Simulation summary

- TaW2Si4N9 (P3m1): r2SCAN meta-GGA (remark: only rough, in a semimetal) second-highest principal plasma energy divided by the highest 1
- Sr2SnBi2 (Immm): r2SCAN+rVV10 second-highest principal plasma energy divided by the highest 0.67, solar absorptance α_s (flat surface) 51 %, luminous transmittance in daylight (10 nm film) 35 %, plasmonic quality factor −ε_1/ε_2 at 1550 nm 0.03, R at 1550 nm 48 %, reflectance difference between polarizations at 1550 nm 43 points
- NdPrSb₂ (R3̄m, no. 166): r2SCAN meta-GGA second-highest principal plasma energy divided by the highest 1, solar absorptance α_s (flat surface) 60 %, luminous transmittance in daylight (10 nm film) 37 %, plasmonic quality factor −ε_1/ε_2 at 633 nm 0.00, R at 633 nm 38 %, reflectance difference between polarizations at 633 nm 0 points